compound & space group & method & result \\
\hline
Sn2Ag5 & P4/mmm, tetragonal & optB86b-vdW & unit cell volume 142.8 Å³; number of formula units Z 1 \\
tetragonal SnTiO3 & P4mm & vdW-DF2 & volume of the unit cell (5 atoms) 73.80 Å³ \\
In4GaP4Bi & Imm2, orthorhombic & PET-MAD-S 1.6 (machine-learned potential) & unit cell volume (Z = 2) 533.1 Å³ \\
WHf3Si8 & Amm2, orthorhombic & r2SCAN & cell volume 375.1 Å³; number of atoms in the cell 24 \\
PbAsO3 & Fm-3m, cubic & PBEsol & unit cell volume 495.3 Å³; number of atoms in the cell 40; volume per atom 12.38 Å³ \\
BaLaGa4 & P6/mmm & HSE12s & cell volume V 159.7 Å³; number of atoms in the cell 6; volume per atom 26.62 Å³ \\
manganese (Mn) & P6_3/mmc, hexagonal & MACE-MPA-0 (machine-learned potential) & unit cell volume (4 atoms) 44.47 Å³ \\
W3TaTi2 & P3m1, trigonal & EAM (force field) & unit cell volume (Z = 1) 101.6 Å³; volume per atom 16.93 Å³ \\
Ca2Cr3O8 & P-1 & r2SCAN+U & unit-cell volume (13 atoms) 152.4 Å³; volume per atom 11.72 Å³ \\
Pt2WTa4Ge & I4/mcm, tetragonal & r2SCAN & cell volume (32 atoms) 530.9 Å³ \\
CoTiSi & P4/nmm, tetragonal & r2SCAN+rVV10 & volume of the conventional unit cell (Z = 2) 78.35 Å³ \\
ZnMg2BN3 & P6_3/mmc, hexagonal & PET-OMAD-S (machine-learned potential) & volume of the conventional unit cell (Z = 2) 168.8 Å³; volume per atom 12.06 Å³ \\
GaAu2Y3 & P4/mmm, tetragonal & mBEEF & unit cell volume 138.2 Å³; number of formula units Z 1 \\
HfSnTe4 & P-3m1 & rev-vdW-DF2 & volume of the unit cell (6 atoms) 196.4 Å³; volume per atom 32.73 Å³ \\
ScLaBaO4 & P4/nmm, tetragonal & PBE & conventional cell volume (Z = 2) 226.1 Å³ \\
WZr3C4 & Amm2 & PBEsol & unit-cell volume 241.7 Å³; number of formula units Z 2 \\